Calculated properties

When the Ti-Co-Pd compound TiCo2Pd (P4/mmm) is calculated with r²SCAN, the lightness in the CIE L*a*b* color space is 84, the CIELAB a* is -3, the CIELAB b* is -2 and the C*ab is 3. We ran r²SCAN on Rh3Pt4Cu2 (C2/m) and found that its lightness in the CIE L*a*b* color space is 89, its CIELAB a* is 0.00, its CIELAB b* is 3 and its C*ab is 3. We ran r²SCAN on palladium tin arsenide (Pd6SnAs) (P4/mmm) and found that its lightness in the CIE L*a*b* color space is 85, its CIELAB a* is 1, its CIELAB b* is 0.00 and its C*ab is 1. When Ca2Ni3Si2 (C2/m) is calculated with r²SCAN, the lightness in the CIE L*a*b* color space is 75, the CIELAB a* is 0.00, the CIELAB b* is 5 and the C*ab is 5. When the Ti-Au-Zn compound TiAu2Zn2 (Cmcm) is calculated with r²SCAN, the lightness in the CIE L*a*b* color space is 76, the CIELAB a* is 1, the CIELAB b* is 2 and the C*ab is 2. When the Nb-Zn compound NbZn (P4/mmm) is calculated with r²SCAN, the lightness in the CIE L*a*b* color space is 76, the CIELAB a* is 0.00, the CIELAB b* is -5 and the C*ab is 5. We ran r²SCAN on the Hf-Ta-Nb compound HfTa5Nb6 (Immm) and found that its lightness in the CIE L*a*b* color space is 73, its CIELAB a* is 10, its CIELAB b* is -1 and its C*ab is 10. When the Ca-Pd-Au compound Ca4PdAu2 (R-3m) is calculated with r²SCAN, the lightness in the CIE L*a*b* color space is 80, the CIELAB a* is -4, the CIELAB b* is 7 and the C*ab is 8.